DFT results

trigonal LiMnF3 (space group P3c1, no. 158) / r2SCAN+U / cell volume V 341.1 Å³ / number of formula units Z 6
scheelite-type NaO4Re / PBEsol / cell volume V 334.4 Å³ / number of formula units Z 4
orthorhombic Li4MnO3 (space group Imm2, no. 44) / r2SCAN / cell volume V (Z = 2) 160.2 Å³
tetragonal Cd4SSeTe2 (space group I-42m, no. 121) / r2SCAN+D3(BJ)-ATM / cell volume V 488.8 Å³ / number of formula units Z 2
RhPd (space group I41/amd) / r2SCAN / cell volume V 114.7 Å³ / number of atoms in the cell 8
post-perovskite CaPtO3 / vdW-DF3-opt2 / cell volume V (Z = 4) 229.0 Å³
rock-salt NaCl (space group Fm-3m) / PBE / cell volume V (8 atoms) 184.8 Å³
orthorhombic GeBi2S2Te2 (space group Imm2, no. 44) / PET-MAD-S 1.6 (machine-learned potential) / cell volume V (14 atoms) 426.1 Å³ / volume per atom 30.44 Å³
KBiO2 (space group R-3m) / MACE-MPA-0 (machine-learned potential) / cell volume V (hexagonal axes, 12 atoms) 218.6 Å³
NbIrSi (space group Pnma) / PET-OMAD-S (machine-learned potential) / cell volume V 175.6 Å³ / number of atoms in the cell 12
orthorhombic Cd4P2I3 (space group Pbca, no. 61) / AM05 / cell volume V (Z = 8) 2073 Å³
tetragonal Fe2As / MACE-MPA-0 (machine-learned potential) / cell volume V 77.86 Å³ / number of formula units Z 2
monoclinic ordered Cd0.5Hg0.5Br2 (space group C2/m, no. 12) / PBE+D3(BJ) / cell volume V (12 atoms) 354.4 Å³ / volume per atom 29.53 Å³
rhombohedral CoAuC4 (space group R-3m, no. 166) / PBEsol / cell volume V (hexagonal axes, Z = 3) 168.6 Å³
orthorhombic CoTe (space group Cmcm, no. 63) / MACE-MPA-0 (machine-learned potential) / cell volume V (Z = 4) 141.5 Å³
orthorhombic FeCoPdNi (space group Pmmm, no. 47) / MACE-MPA-0 (machine-learned potential) / cell volume V (4 atoms) 50.11 Å³
orthorhombic Y3AuZn2AlGa2 (space group Amm2, no. 38) / BEEF-vdW / cell volume V 371.4 Å³ / number of formula units Z 2 / volume per atom 20.63 Å³
cubic NbAgNi4 (space group F-43m, no. 216) / MACE-MPA-0 (machine-learned potential) / cell volume V (24 atoms) 310.7 Å³
cubic Li3Bi / SCAN / cell volume V (Z = 4) 298.3 Å³
kotulskite (PdTe) / PBEsol / cell volume V (Z = 2) 84.07 Å³ / volume per atom 21.02 Å³
orthorhombic Zn2HfO4 (space group Cmmm, no. 65) / MS2 / cell volume V 164.9 Å³ / number of atoms in the cell 14
tetragonal Mg2ZnO3 (space group P4/nmm, no. 129) / r2SCAN / cell volume V (12 atoms) 113.2 Å³
ScAl5N6 (space group R32) / revPBE / cell volume V (hexagonal axes) 384.3 Å³ / number of formula units Z 3
RhVCl6 (space group Fdd2) / PBE / cell volume V (64 atoms) 1573 Å³
rhombohedral LaGaO3 (space group R-3c, no. 167) / PET-OMat-S (machine-learned potential) / cell volume V (hexagonal axes) 365.8 Å³ / number of formula units Z 6
monoclinic ZnCdS2 (space group Pm, no. 6) / r2SCAN / cell volume V 357.2 Å³ / number of formula units Z 4
tetragonal AcIr2Ge2 (space group P4/nmm, no. 129) / r2SCAN / cell volume V 194.8 Å³ / number of atoms in the cell 10
monoclinic Ba2H2Br3Cl (space group Pm, no. 6) / PBEsol / cell volume V 213.8 Å³ / number of formula units Z 1
tetragonal LaCu2SnGe (space group I4mm, no. 107) / PBEsol / cell volume V (Z = 2) 193.1 Å³
ZnGaAlS3O (space group P1) / HISS / cell volume V 130.4 Å³ / number of formula units Z 1
Ba2AuP (space group R3m) / PBEsol / cell volume V (hexagonal axes) 419.3 Å³ / number of formula units Z 3
monoclinic MgZn2Se2Te (space group Cm, no. 8) / PBEsol / cell volume V (Z = 2) 306.3 Å³